Computed values

Formula & Symmetry & Functional & Remark & Result \\
\hline
ScZrSe$_{2}$ & Imm2 & r²SCAN & - & magnetic moment per formula unit 0.74 μB \\
scheelite-type SrWO$_{4}$ & - & r²SCANh & - & net magnetic moment 0.00 μB/formula unit \\
A15 Nb$_{3}$Sn & Pm$\bar{3}$n & r²SCAN & - & net moment per formula unit 0.00 μB \\
Y4AsTe3 & Cmmm & r²SCAN & - & total spin moment 0.00 μB per formula unit \\
LiCu$_{2}$O$_{3}$ & C2/m & r²SCAN & - & total spin moment per formula unit 0.55 μB \\
Ag$_{2}$PbAuCl$_{8}$ & P2/m & r²SCAN+rVV10 & - & net moment 1.08 μB/formula unit \\
M'-GdTaO$_{4}$ & - & OFR2 & other calculations of this phase find no net moment & total spin moment per formula unit 7.00 μB \\
NiF4 & C2/m & r²SCAN & - & total spin moment 1.0 μB/formula unit \\
PtCd & P4/mmm & r²SCAN & - & total spin moment 0.00 μB per formula unit \\
CrMn2Al5 & I4/mmm & v2-sregTM & another spin order may be lower & net moment 6.24 μB/formula unit \\
CuMnFeS4 & P4122 & r²SCAN & - & total spin moment 0.00 μB/formula unit \\
LiTaO$_{2}$ & P6$_{3}$/mmc & r²SCAN & - & magnetic moment 0.00 μB/formula unit \\
Ta$_{3}$VSe$_{8}$ & P3m1 & GGA-PBEsol & another spin order may be lower & net magnetic moment 0.94 μB per formula unit \\
BaCoS$_{2}$ & Cmcm & r²SCAN+rVV10 & - & magnetic moment 0.00 μB per formula unit \\
Fe$_{5}$Ga$_{2}$Sn & I4/mmm & TASK & another spin order may be lower & magnetic moment 12.61 μB per formula unit \\
Mn5SiB2 & I4/mcm & GGA-PBE & - & total magnetic moment 7.64 μB per formula unit \\
RhSnS & P2$_{1}$/c & r²SCAN+rVV10 & - & total spin moment 0.00 μB per formula unit \\
Ca$_{2}$MnTaO$_{6}$ & P2$_{1}$/m & HSE06 & other calculations of this phase find no net moment & total magnetic moment 4.0 μB per formula unit \\
Ce$_{2}$TaWN$_{6}$ & P2$_{1}$/c & r²SCAN & - & total magnetic moment per formula unit 0.00 μ_B \\
Mn2IrCo2PdAl2 & P4mm & r²SCAN & another spin order may be lower & magnetic moment 9.67 μB/formula unit \\
KNa$_{2}$Tl$_{2}$ & R$\bar{3}$m & r²SCAN & - & total magnetic moment per formula unit 0.00 μB \\
La$_{3}$TiAl$_{2}$O$_{9}$ & P4/mmm & GGA-PBE & another spin order may be lower & magnetic moment per formula unit 0.75 μB \\
CaBe2Si2 & I4/mmm & GGA-PBEsol & - & total magnetic moment per formula unit 0.00 μB \\
FeAu9Zn2 & P4/mmm & GGA-PBEsol & another spin order may be lower & total spin moment 3.27 μB/formula unit \\